Calculated properties

When akimotoite (MgSiO₃) in #148 is calculated with PET-OMAD-S (machine-learned potential), the unit cell volume (hexagonal axes, Z = 6) is 265.5 Å³. When Mn1 O1 Ru2 Ti3 in #227 is calculated with r²SCAN, the unit cell volume (Z = 16) is 1485 Å³. We ran r2SCAN+rVV10 on Be7 Hg1 Te10 Zn2 in #5 and found that its unit cell volume (40 atoms) is 986.4 Å³ and its volume per atom is 24.66 Å³. We ran r²SCAN on Rh1 Y1 Zn4 in #216 and found that its unit cell volume (Z = 4) is 370.1 Å³. We ran PET-MAD-S 1.6 (machine-learned potential) on Ag1 Cr1 K1 O4 in #82 (remark: doubtful: it relaxed to a cell whose proportions differ from the given one's by over 8%) and found that its unit cell volume (Z = 2) is 276.3 Å³. When MnCo4Zn2 in Cmmm is calculated with r²SCAN, the unit cell volume (Z = 2) is 174.4 Å³. We ran r²SCAN on Ca3 Ge4 In2 in #12 and found that its unit cell volume is 438.1 Å³ and its number of atoms in the cell is 18. We ran GGA-PBEsol on Hf1 O3 Pb1 in #161 and found that its unit cell volume (hexagonal axes) is 415.5 Å³ and its number of formula units Z is 6. We ran PET-MAD-S 1.6 (machine-learned potential) on K1 La1 Te2 in #166 and found that its unit cell volume (hexagonal axes) is 468.5 Å³ and its number of atoms in the cell is 12. When In2Ga2N3As in Cm is calculated with DFT-LDA, the unit cell volume (Z = 2) is 251.4 Å³. When A15 Ta₃Ge in #223 is calculated with GGA-PBEsol, the unit cell volume is 134.4 Å³, the number of atoms in the cell is 8 and the volume per atom is 16.80 Å³. We ran optB86b-vdW on rock-salt ScS in Fm-3m and found that its unit cell volume (8 atoms) is 139.6 Å³. When Ag1 Hf1 Zn1 in #107 is calculated with GGA-PBEsol, the unit cell volume (Z = 2) is 102.2 Å³ and the volume per atom is 17.03 Å³. We ran r²SCAN on SrMn3As3 in P63/m and found that its unit cell volume (Z = 2) is 289.1 Å³ and its volume per atom is 20.65 Å³. When WZ AlAs is calculated with GGA-PBE, the unit cell volume (Z = 2) is 93.97 Å³. We ran r²SCAN on Cu2HgGeSeTe3 in Cm and found that its unit cell volume (Z = 2) is 436.2 Å³ and its volume per atom is 27.26 Å³. When ordered In₀.₂₅Ga₀.₇₅P₀.₅Sb₀.₅ in #160 is calculated with DFT-LDA, the unit cell volume (hexagonal axes) is 600.2 Å³ and the number of atoms in the cell is 24. When B1 Ni1 in #63 is calculated with PET-OMat (a learned potential that was trained on PBE), at its own relaxed structure and not DFT's, the unit cell volume (8 atoms) is 64.16 Å³. When CdO in P42/mnm is calculated with PET-MAD-S 1.6 (machine-learned potential), the unit cell volume (8 atoms) is 135.4 Å³. We ran GGA-PBEsol on Co1 P1 Zr1 in #62 and found that its unit cell volume (12 atoms) is 162.2 Å³. We ran GGA-PBEsol on In1 P1 Se1 Zn1 in #160 and found that its unit cell volume (hexagonal axes, 12 atoms) is 287.6 Å³ and its volume per atom is 23.97 Å³. We ran GGA-PBEsol on Al1 Co3 Mo2 in #123 and found that its unit cell volume is 72.34 Å³ and its number of formula units Z is 1. We ran r²SCAN on half-Heusler YPtSb and found that its unit cell volume is 294.8 Å³, its number of formula units Z is 4 and its volume per atom is 24.57 Å³. We ran r2SCAN+rVV10 on Ag3 Cl6 Cs2 Li1 in #5 and found that its unit cell volume is 673.4 Å³, its number of formula units Z is 2 and its volume per atom is 28.06 Å³.